{"compound": "germanium monoxide (GeO)", "space_group": "Pca2_1, no. 29", "method": "r²SCAN", "temperature coefficient of the valence band edge at 300 K (fixed lattice) [meV/K]": 0.13, "zero-point renormalization of the valence band maximum at fixed lattice parameters [meV]": 94, "fixed-lattice ΔE_VBM(300 K) [meV]": 119}
{"compound": "ordered ZnSe0.75S0.25", "space_group": "P-43m, no. 215", "method": "r²SCAN", "slope of the CB edge energy vs. temperature at T = 300 K in a fixed cell [meV/K]": -0.18, "zero-point shift ΔE_CBM excluding lattice expansion [meV]": -31, "fixed-lattice ΔE_CBM(300 K) [meV]": -71}
{"compound": "O5Sc2Ti", "space_group": "Cmc2_1, no. 36", "method": "r²SCAN", "temperature coefficient of the valence band edge at 300 K (fixed lattice) [meV/K]": 0.25, "zero-point renormalization of the valence band maximum at fixed lattice parameters [meV]": 271, "fixed-lattice ΔE_VBM(300 K) [meV]": 306}
{"compound": "silver indium sulfide (AgInS2)", "space_group": "R-3m, no. 166", "method": "r²SCAN", "slope of the CB edge energy vs. temperature at T = 300 K in a fixed cell [meV/K]": 0.13, "zero-point shift ΔE_CBM excluding lattice expansion [meV]": -5, "fixed-lattice ΔE_CBM(300 K) [meV]": 24}
{"compound": "CaF2", "space_group": "Fm-3m", "method": "r²SCAN", "temperature coefficient of the valence band edge at 300 K (fixed lattice) [meV/K]": 0.78, "zero-point renormalization of the valence band maximum at fixed lattice parameters [meV]": 465, "fixed-lattice ΔE_VBM(300 K) [meV]": 580}
{"compound": "chalcopyrite zinc tin arsenide", "method": "r²SCAN", "temperature coefficient of the valence band edge at 300 K (fixed lattice) [meV/K]": 0.10, "zero-point renormalization of the valence band maximum at fixed lattice parameters [meV]": 12, "fixed-lattice ΔE_VBM(300 K) [meV]": 33}